First-principles data

Compound, Space group, System, Functional, Result
inverse Heusler Fe2RhGe, -, -, r²SCAN, position of the reflectivity dip 430 nm; dip reflectance 41 %
GdCo2Si2, I4/mmm, "(001) surface, ending in Si over 2 Co", r²SCAN, WF 4.72 eV